DFT results

PBEsol with spin–orbit coupling predicts that hexagonal Zr₆Bi₂P (#189) has a resistivity at 300 K of 150.0 μΩ cm. HISS predicts that trigonal Au₂CrO₂ (#164) (biaxial ε_∥ = -0.5%, (0001) plane) has a spin polarisation near the Fermi level of 60.95 %, a largest spin moment on one atom of 2.605 μB, an energy relative to the unstrained cell of 0.625 meV/atom and a mean in-plane stress, positive in tension of -1.540 GPa. r²SCAN gives tetragonal Ba₂Pd₄GeSb₃ (#115) a mean Bader basin volume (Ba) of 25.6 Å³, a mean Bader basin volume (Pd) of 22.0 Å³, a mean Bader basin volume (Ge) of 20.8 Å³ and a mean Bader basin volume (Sb) of 25.7 Å³. HSE06 predicts that Si_N–Oᵢ in beta-Si₃N₄ (#176) (remark: Si_N–O_i(+1) can rearrange into a lower defect; the host may rearrange around Si_N–O_i(+1); Si_N–O_i can rearrange into a lower defect) has a metastable transition level above valence band (+2/+1) of 0.84 eV, a metastable transition level below conduction band (+2/+1) of 4.94 eV, a metastable transition level above valence band (+1/0) of 2.41 eV and a metastable transition level below conduction band (+1/0) of 3.37 eV. r²SCAN gives monoclinic ScZrFe₂Si₂C (#8) a quadrupole coupling size (Zr) of 6.98 MHz, a highest NQR line (Zr) of 2.07 MHz, a field gradient Vzz (C) of -3.02 ×10²¹ V/m² and a field gradient's asymmetry (C) of 0.40. r2SCAN+rVV10 gives monoclinic C₁₂H₁₀O₄PbS₂ (#15) a hole mass (along b) of 8.0 m_e and a hole mass (at 4° from the normal to the ab plane) of 12 m_e. PBEsol gives the (0001) surface of Hf2SnC MAX phase (P63/mmc) a surface energy of 1.96 J/m². r²SCAN predicts that cubic Ba₁₂Pd₆Bi (#204) has an elastic constant (C11) of 37.2 GPa, an elastic constant (C12) of 8.9 GPa and an elastic constant (C44) of 8.7 GPa. r2SCAN+rVV10 predicts that monoclinic Ag₂Cu₂SeO₅ (#4) has a net magnetic moment of 0.00 μB per atom. r²SCAN gives orthorhombic Ni₃Pd₁₃ (#38) a density of 11.28 g/cm³, an energy above competing phases of 20 meV/atom, a cohesive energy of 4.20 eV/atom and a states at Fermi level of 0.86 per eV per atom. r²SCAN predicts that monoclinic Bi₂ScAlO₆ (#14) has a quadrupole coupling size (Sc) of 1.45 MHz, a highest NQR line (Sc) of 0.286 MHz, a field gradient Vzz (Al) of 0.123 ×10²¹ V/m², a field gradient's asymmetry (Al) of 0.56, a quadrupole coupling size (Al) of 0.435 MHz and a highest NQR line (Al) of 0.124 MHz. r2SCAN with spin–orbit coupling predicts that orthorhombic BaLaGaO₄ (#19) has a r2SCAN gap with the coupling of 4.71 eV. r2SCAN+U predicts that a random solid solution of Ni₀.₂₅Mg₀.₇₅TiO₃ (#148) has a density of 4.18 g/cm³ and a volume above Vegard's law of 0.0 %. r2SCAN+rVV10 gives the hexagonal MoP(101̄0)/hexagonal GaN(101̄0) interface a shortest distance across of 1.80 Å and an interface dipole of 1.78 eV. r2SCAN+rVV10 shifted to the HSE06 gap gives orthorhombic C₁₄H₁₅NO₂ (#41) a refractive index at 589 nm (along a) of 1.63, a refractive index at 589 nm (along b) of 2.07 and a refractive index at 589 nm (along c) of 1.85. r²SCAN predicts that orthorhombic CdSO₄ (#63) (at T = 300 K) has a median speed (heat carriers) of 2.3 km/s.